Calculated properties

PET-OMat-S (machine-learned potential) run on Zn3Cr [I4/mmm] finished: mean atomic volume = 14.4 Å³ per atom
r2SCAN meta-GGA run on C in place of Si at the interface of WSi2(110) on Si(001), 1.12×10¹⁴ per cm² (remark: another sort of site lies lower; an idealized interface; this method failed its lab check) finished: energy of segregation from the silicon interior to the interface = -0.74 eV, E_seg (relative to bulk WSi2) = -2.89 eV, partition energy in WSi2 relative to Si = 2.14 eV, ΔΦ_Bn (doped − undoped) = -0.02 eV
r2SCAN+rVV10 run on BaGeO3(001) deposited on IrF3(11-20) finished: interfacial work of separation = 1.63 J/m^2, shortest nearest-neighbor distance across the interface = 2.06 Å, dipole-induced potential shift at the interface = -4.77 eV
rVV10 run on HgSbP [Cm] (remark: doubtful: it relaxed to a cell whose proportions differ from the given one's by over 8%) finished: electronic DOS in a window of about ±0.2 eV centered on the Fermi energy = 0.131 states/eV per atom, Voigt–Reuss–Hill shear modulus = 9.54 GPa, E_VRH = 24.88 GPa, stiffness matrix element C11 = 60.01 GPa, stiffness matrix element C12 = 23.10 GPa, stiffness matrix element C13 = 15.80 GPa